Formula, Symmetry, System, Method, Remark, Result
Zn9Cu2La3, "Immm, no. 71", -, DFT (r2SCAN), -, per-atom electron population of the occupied Zn(3d) states 10; normalized first moment of the occupied Zn 3d projected density of states about E_F -7.42 eV
SnCaSb, "Cmcm, no. 63", -, r2SCAN+rVV10, -, reflectance at a wavelength of 450 nm 66 %; reflectance at a wavelength of 550 nm 66 %; reflectance at a wavelength of 633 nm 67 %; reflectance at a wavelength of 650 nm 68 %
BaAuP, P63/mmc, -, DFT (r2SCAN), -, ρ_calc 7.84 g/cm3; E_hull (compound itself excluded from the hull) -71 meV/atom; cohesion energy 3.98 eV atom⁻¹; Fermi-level density of states 0.07 per eV per atom
AcHIBr, "R3m, no. 160", -, r2SCAN+rVV10, -, hole effective mass m_h* in the (001) plane 1.3 m_e; hole effective mass along c 8.3 m_e
4H-SiC with an a-Sc0.8Nb0.2O1.24N0.31 overlayer, -, -, dielectric-dependent PBE0, a learned potential made the glass, computed dielectric film band gap (E_g) 4.535 eV
fluorite CaF2, -, fluorine–calcium divacancy, hybrid DFT (HSE06), the host may rearrange around v_Ca–v_F(+1), net magnetic moment of the defect with charge +1 0 Bohr magnetons
C14H16N2O4, "Pc, no. 7", -, r2SCAN+rVV10, -, E_f -0.29 eV atom⁻¹
Zn3RuSc10, "P63/mmc, no. 194", -, DFT (r2SCAN), -, Fermi-level density of states 0.71 per eV per atom
Al2Zn3Au8, "Cmmm, no. 65", -, DFT (r2SCAN), -, bare intraband plasma frequency ħω_p 6.79 eV; lowest bare plasma energy over all polarisations 6.21 eV; −ε_1/ε_2 at 633 nm 1.3; solar absorptance at zero transmittance 22 %; visible transmittance T_vis at a film thickness of 10 nm 26 %; width of the energy range where the principal components of Re ε differ in sign 0.00 eV
La2OTe2, "Ibam, no. 72", at 600 K, r2SCAN+rVV10, -, 50% thermal conductivity accumulation frequency 42 cm-1; 90% thermal conductivity accumulation frequency 117 cm-1
Sn4Ag2Y3, "C2/m, no. 12", -, DFT (r2SCAN), -, 4d-projected local density of states at the Fermi level per eV per yttrium atom 0.45; 4d-projected local density of states at the Fermi level per eV per silver atom 0.040; 5s-projected local density of states at the Fermi level per eV per tin atom 0.015; 5p-projected local density of states at the Fermi level per eV per tin atom 0.19
BaV2F6, P-31m, -, r2SCAN+U shifted to the HSE06 gap, -, long-wavelength refractive index 1.50; electronic part of the relative permittivity (ε_el) 2.25; 589 nm refractive index 1.51; long-wavelength birefringence 0.005; double refraction for 589 nm light 0.006; Abbe number (ν_d) 66